NiMnTeO6 (P42nm) by r²SCAN+U -> formation energy relative to the convex hull 0.0 meV per atom, mass density 6.05 g/cm3, SOC-corrected formation energy -1.433 eV atom⁻¹
Fe₃CoBi₄O₁₂ (#1) by r²SCAN+U -> formation energy relative to the convex hull 18 meV per atom, mass density 7.72 g/cm3, SOC-corrected formation energy -1.371 eV atom⁻¹
MnYSrS₄ (#2) by DFT-r2SCAN -> formation energy relative to the convex hull 86 meV per atom, cohesive energy 4.82 eV atom⁻¹, mass density 3.65 g/cm3
NbCs₃Se₄ (#62) by r²SCAN+rVV10 -> formation energy relative to the convex hull 0.0 meV per atom, cohesive energy 3.89 eV atom⁻¹, mass density 4.32 g/cm3
NH₄LiBeF₄ (#33) by DFT-r2SCAN -> formation energy relative to the convex hull 0.0 meV per atom, cohesive energy 4.16 eV atom⁻¹, mass density 1.84 g/cm3
C₂₀H₂₀F₄N₈O₁₀ (#2) by r²SCAN+rVV10 -> formation energy relative to the convex hull 218 meV per atom, cohesive energy 4.92 eV atom⁻¹, mass density 1.80 g/cm3
Cr₂HgBaO₈ (#148) by DFT-r2SCAN -> formation energy relative to the convex hull 27 meV per atom, cohesive energy 4.61 eV atom⁻¹, mass density 5.46 g/cm3, SOC-corrected formation energy -1.924 eV atom⁻¹
CuPdNi (#107) by DFT-r2SCAN -> formation energy relative to the convex hull 110 meV per atom, cohesive energy 4.19 eV atom⁻¹, mass density 10.18 g/cm3
Cr₄CoNiS₈ (#216) by DFT-r2SCAN -> formation energy relative to the convex hull 2 meV per atom, cohesive energy 4.27 eV atom⁻¹, mass density 4.00 g/cm3
Al(HPO₄)(H₂PO₄)·4H₂O (#4) by r²SCAN+rVV10 -> formation energy relative to the convex hull 0.0 meV per atom, cohesive energy 4.41 eV atom⁻¹, mass density 2.27 g/cm3
Cr₃Mg₂O₈ (#2) by r²SCAN+U -> formation energy relative to the convex hull 88 meV per atom, mass density 4.13 g/cm3
sodium selenite (Na₂SeO₃) (#14) by DFT-r2SCAN -> formation energy relative to the convex hull 0.0 meV per atom, cohesive energy 3.77 eV atom⁻¹, mass density 3.49 g/cm3; vs observed: density = 3.4 g/cm³ (monoclinic)